DFT results

| formula | symmetry | system | method | remark | result |
|---|---|---|---|---|---|
| ordered In0.5Ga0.5N | #122 | - | r2SCAN meta-GGA | - | electron mass (in the ab plane) 0.098 m_e; electron mass (along c) 0.095 m_e |
| BaMg2GaGe | I4mm | - | r2SCAN meta-GGA | - | wavelength (dip in reflectance) 510 nm; reflectance (dip in reflectance) 43 % |
| VP4 on InAlAs2(001) | - | - | r2SCAN with HSE06 band edges | this method failed its lab check | electron barrier 0.62 eV; hole barrier 0.74 eV |
| cubic ZnSe(100)/tetragonal BaCu2O2(001) heterojunction | - | - | r2SCAN+rVV10 with HSE06 band edges | - | valence offset (film less substrate) 0.0612 eV; conduction offset (film less substrate) -0.181 eV |
| ScNi2Sb | #194 | - | r2SCAN meta-GGA | - | colour CIELAB (L*) 71; colour CIELAB (a*) 2; colour CIELAB (b*) 2; colour CIELAB (C*) 3 |
| LaCrTeO6 | #163 | - | r2SCAN+U | - | rms displacement at 298 K (O, c) 0.088 Å; rms displacement at 298 K (O, perpendicular to c) 0.083 Å |
| α-Al2O3 | R-3c | Cl on O's site next to interstitial O | HSE06 hybrid DFT | - | metastable transition level above valence band (+4/+3) 0.03 eV; metastable transition level below conduction band (+4/+3) 8.08 eV; metastable transition level above valence band (+1/0) 4.23 eV; metastable transition level below conduction band (+1/0) 3.88 eV; metastable transition level above valence band (0/-1) 3.44 eV; metastable transition level below conduction band (0/-1) 4.66 eV |
| VFeGa | I4mm | - | r2SCAN meta-GGA | - | energy of formation -0.05 eV/atom |
| ZrGe3S2Se6 | #6 | - | r2SCAN+D3(BJ) | - | lowest optical phonon at the zone centre (negative if imaginary) 19.64 cm⁻¹ |
| CuAl6Si2 | #189 | - | r2SCAN meta-GGA | - | plasma frequency 6.69 eV; rms Fermi velocity 8.96 ×10⁵ m/s; resistivity times mean free path 10.7 ×10⁻¹⁶ Ω m²; lowest plasma frequency 6.06 eV; highest plasma frequency 7.80 eV; resistivity times mean free path along best axis 8.44 ×10⁻¹⁶ Ω m² |
| Zn3Se2S | #9 | - | r2SCAN meta-GGA | - | energy above hull 5 meV/atom; cohesive energy 2.96 eV/atom; density 4.94 g/cm³ |
| Sr2AgAu | #38 | - | r2SCAN meta-GGA | - | colour CIELAB (L*) 77; colour CIELAB (a*) 6; colour CIELAB (b*) 1; colour CIELAB (C*) 6 |